Calculations on MgNbOs2C4 [No. 99] with PET-OMat-S (machine-learned potential) yield a unit cell volume of 96.32 Å³, a number of atoms in the cell of 8 and a volume per atom of 12.04 Å³. With SevenNet-0 (machine-learned potential), we obtain for Tl5CuO2Te [P4/mmm] a unit cell volume of 258.7 Å³ and a number of formula units Z of 1. Calculations on ScZrTaO6 [No. 163] with TPSS yield a unit cell volume of 222.3 Å³ and a number of formula units Z of 2. With PET-OMat-S (machine-learned potential), we obtain for Hf3TiO8 [C222] a unit cell volume of 325.0 Å³ and a number of atoms in the cell of 24. With r2SCAN, we obtain for LaNi5As3 [Cmcm] a unit cell volume (Z = 4) of 531.4 Å³. With r2SCAN, we obtain for Ti4AlC3 [No. 194] a unit cell volume (16 atoms) of 192.6 Å³. With SevenNet-l3i5 (machine-learned potential), we obtain for Sc3AlTe6 [No. 148] a unit cell volume (hexagonal axes, 30 atoms) of 876.3 Å³. With PBEsol, we obtain for MgCd3Se2Te2 [No. 35] a unit cell volume of 491.5 Å³ and a number of formula units Z of 2. Calculations on CsMg2Hg2As3 [No. 47] with r2SCAN yield a unit cell volume of 219.4 Å³ and a number of formula units Z of 1. Calculations on TiWSe4 [No. 187] with GFN1-xTB (tight binding) yield a unit cell volume of 112.7 Å³ and a number of formula units Z of 1. Calculations on RuWO5 [No. 38] with r2SCAN yield a unit cell volume (Z = 2) of 179.8 Å³ and a volume per atom of 12.84 Å³. Calculations on W4IrRh3 [No. 42] with PET-OMat-S (machine-learned potential) yield a unit cell volume of 479.8 Å³, a number of atoms in the cell of 32 and a volume per atom of 15.00 Å³. With vdW-DF-cx, we obtain for ordered Mg0.5Zn0.5S0.5Se0.5 [No. 160] a unit cell volume (hexagonal axes, 12 atoms) of 280.2 Å³. With r2SCAN, we obtain for NiTa8C4S8 [R-3m] a unit cell volume (hexagonal axes, 63 atoms) of 964.5 Å³. With r2SCAN, we obtain for RhPb [No. 221] a unit cell volume of 37.44 Å³ and a number of formula units Z of 1. With PBEsol, we obtain for MgCdS2 [Amm2] a unit cell volume of 397.3 Å³ and a number of formula units Z of 4. Calculations on h-tungstia [No. 191] with MACE-MPA-0 (machine-learned potential) yield a unit cell volume of 188.4 Å³ and a number of formula units Z of 3. With r2SCAN, we obtain for ordered CuIn0.5Al0.5S2 [No. 164] a unit cell volume of 164.6 Å³ and a number of atoms in the cell of 8. With PBEsol, we obtain for elemental gallium [No. 166] a unit cell volume (hexagonal axes) of 790.7 Å³ and a number of atoms in the cell of 36. With r2SCAN, we obtain for BaBeSiO4 [No. 173] a unit cell volume (14 atoms) of 182.0 Å³. Calculations on Ca2MgP2 [No. 62] with r²SCAN+rVV10 yield a unit cell volume of 468.2 Å³ and a number of formula units Z of 4. Calculations on SrPdP [P-6m2] with r2SCAN yield a unit cell volume of 198.4 Å³, a number of formula units Z of 3 and a volume per atom of 22.04 Å³. Calculations on CaCuAs [No. 189] with PET-MAD-S 1.6 (machine-learned potential) yield a unit cell volume (9 atoms) of 170.0 Å³. With r²SCANh, we obtain for MgZn4O5 [P3m1] a unit cell volume of 234.8 Å³ and a number of formula units Z of 2. Calculations on Ti4CoIr3Sb4 [No. 215] with r2SCAN yield a unit cell volume (Z = 1) of 224.2 Å³. Calculations on TiTaRuAl [No. 99] with r2SCAN yield a unit cell volume (4 atoms) of 63.63 Å³. Calculations on Rh7In [No. 225] with r²SCAN+SOC yield a unit cell volume (Z = 4) of 459.1 Å³. With PET-OMAD-S+D3(BJ) (machine-learned potential), we obtain for Ga2AlB3N6 [No. 174] a unit cell volume (Z = 1) of 141.1 Å³. Calculations on Co4AsP3SeS3 [No. 146] with PBEsol yield a unit cell volume (hexagonal axes) of 480.9 Å³ and a number of formula units Z of 3. With r2SCAN, we obtain for DyMg7 [No. 63] a unit cell volume (Z = 4) of 768.3 Å³. With r²SCAN+rVV10, we obtain for CsLiAc2Se4 [Cmcm] a unit cell volume of 1066 Å³, a number of formula units Z of 4 and a volume per atom of 33.32 Å³. Calculations on Li3Cr3V2S8 [No. 164] with r²SCAN+rVV10 yield a unit cell volume (Z = 1) of 245.1 Å³.